{"formula": "Bi2MgO4", "sg": "C2/m", "case": "oxygen self-interstitial (O_i), at the chemical potential limit most favorable to the defect", "xc": "r²SCAN with HSE06 band edges", "formation energy with Fermi level at valence band top (charge +3) [eV]": -0.25, "formation energy with Fermi level at valence band top (charge +2) [eV]": 0.26, "formation energy with Fermi level at valence band top (charge +1) [eV]": 1.39, "formation energy with Fermi level at valence band top (charge 0) [eV]": 2.30, "formation energy with Fermi level at valence band top (charge -1) [eV]": 3.57}
{"formula": "K3AlAs2", "sg": "P-1", "case": "silicon on the aluminum site (Si_Al), Wyckoff 2i, x = 0.17, y = 0.11, z = 0.51, growth conditions giving the defect its lowest formation energy", "xc": "r²SCAN+rVV10 with HSE06 band edges", "formation energy with Fermi level at valence band top (charge +1) [eV]": -0.51, "formation energy with Fermi level at valence band top (charge 0) [eV]": 0.61, "formation energy with Fermi level at valence band top (charge -1) [eV]": 2.07}
{"formula": "ZnInGeAs3", "sg": "Cm", "case": "O on As's site, site 2a at 0.83 0 0.6, in the growth that favours it most", "xc": "r²SCAN+rVV10 with HSE06 band edges", "formation energy with Fermi level at valence band top (charge +1) [eV]": 1.51, "formation energy with Fermi level at valence band top (charge 0) [eV]": 1.81, "formation energy with Fermi level at valence band top (charge -1) [eV]": 2.23}
{"formula": "Li7TaO6", "sg": "R3", "case": "titanium on the tantalum site (Ti_Ta), at the chemical potential limit most favorable to the defect", "xc": "r²SCAN with HSE06 band edges", "formation energy with Fermi level at valence band top (charge 0) [eV]": 0.95, "formation energy with Fermi level at valence band top (charge -1) [eV]": 2.77, "formation energy with Fermi level at valence band top (charge -2) [eV]": 8.64}
{"formula": "K3(SeO4)F", "sg": "I4/mcm", "case": "barium on the potassium site (Ba_K), at (0, 0, 0.25) on Wyckoff site 4a, growth optimized to form this defect", "xc": "r²SCAN with HSE06 band edges", "remark": "further charges may be stable", "formation energy with Fermi level at valence band top (charge +1) [eV]": -3.59, "formation energy with Fermi level at valence band top (charge -1) [eV]": 6.62}
{"formula": "tetragonal AgGaS2", "case": "fluorine on the sulfur site (F_S), at the chemical potential limit most favorable to the defect", "xc": "r²SCAN with HSE06 band edges", "formation energy with Fermi level at valence band top (charge +1) [eV]": 0.01, "formation energy with Fermi level at valence band top (charge -1) [eV]": 3.44}
{"formula": "ordered BeTe0.5Se0.5", "sg": "I-42d", "case": "beryllium self-interstitial (Be_i), at the chemical potential limit most favorable to the defect", "xc": "r²SCAN with HSE06 band edges", "formation energy with Fermi level at valence band top (charge +2) [eV]": 0.41, "formation energy with Fermi level at valence band top (charge +1) [eV]": 2.03, "formation energy with Fermi level at valence band top (charge 0) [eV]": 3.77, "formation energy with Fermi level at valence band top (charge -1) [eV]": 6.67, "formation energy with Fermi level at valence band top (charge -2) [eV]": 10.12}
{"formula": "ZnPdF6", "sg": "R-3", "case": "Tb on Pd's site, in the growth that favours it most", "xc": "r²SCAN with HSE06 band edges", "remark": "further charges may be stable", "formation energy with Fermi level at valence band top (charge 0) [eV]": 3.04, "formation energy with Fermi level at valence band top (charge -1) [eV]": 4.17}